| Crystal | Space group | Case | Method | Result |
|---|---|---|---|---|
| monoclinic PdPtNi2Ge2 | #11 | 2/2 superlattice | PBEsol | electronic density of states near the Fermi level (within about 0.4 eV) 0.246 states/eV per atom |
| tetragonal Sc3Ti3Ru2Al4 | #139 | +2.25% shear deformation between [100] and [001] | r²SCAN+D3(BJ)-ATM | electronic density of states near the Fermi level (within about 0.4 eV) 0.713 states/eV per atom; total energy per atom referenced to zero strain 2.246 meV atom⁻¹; σ_shear 1.937 GPa |
| hexagonal SrPt3Al2 | #191 | Si(Al), with 16.7% silicon | r²SCAN | electronic density of states near the Fermi level (within about 0.4 eV) 0.285 states/eV per atom |
| monoclinic La3Ag4Sn2Ge2 | #12 | In(Sn), 1 of 6 replaced | PBEsol | electronic density of states near the Fermi level (within about 0.4 eV) 0.353 states/eV per atom |
| tetragonal Ta8Co2AlGa | #89 | biaxial ε∥ = -3%, (001) plane | r²SCAN+rVV10+SOC | electronic density of states near the Fermi level (within about 0.4 eV) 0.718 states/eV per atom |
| orthorhombic Hf2TaNbO8 | #35 | - | HSE06 | electronic density of states near the Fermi level (within about 0.4 eV) 0.427 states/eV per atom |
| monoclinic TlVS2O8 | #12 | - | PBEsol | electronic density of states near the Fermi level (within about 0.4 eV) 0.275 states/eV per atom; spin polarization P close to the Fermi level 100 %; max. atomic spin moment ms 1.848 μB |
| orthorhombic YIrSi | #62 | Hf(Y), with 12.5% hafnium | r²SCAN | electronic density of states near the Fermi level (within about 0.4 eV) 0.371 states/eV per atom |
| hexagonal Hf5Si3 | #193 | Be(Si), 1 of 12 replaced | r²SCAN | electronic density of states near the Fermi level (within about 0.4 eV) 0.445 states/eV per atom |
| HfTaNb2S8 | - | N(S) (next to 2 Nb and 1 Ta) in a sheet, 1 of 24 replaced | PBEsol | electronic density of states near the Fermi level (within about 0.4 eV) 0.327 states/eV per atom |
| rhombohedral Pd3Tl2Se2 | #166 | - | HSE06 | electronic density of states near the Fermi level (within about 0.4 eV) 0.411 states/eV per atom |
| Ca2Cu3Ga | R-3m | - | r²SCAN | electronic density of states near the Fermi level (within about 0.4 eV) 0.470 states/eV per atom |